{"compound": "HgPbTl2O2", "space_group": "P21/m", "method": "r2SCAN+rVV10 shifted to the HSE06 gap", "theoretical absorption onset energy minus bandgap [eV]": 0.75, "direct absorption onset at α = 10 μm⁻¹ [eV]": 1.90, "α_dir(589 nm) [per μm]": 11, "η_max of an ideal 0.5 μm thick solar cell (direct transitions only) [%]": 8.3}
{"compound": "RuAg2O2F4", "space_group": "C2/m", "method": "r2SCAN+rVV10 shifted to the HSE06 gap", "theoretical absorption onset energy minus bandgap [eV]": 0.10, "direct absorption onset at α = 10 μm⁻¹ [eV]": 2.10, "η_max of an ideal 0.5 μm thick solar cell (direct transitions only) [%]": 20.1}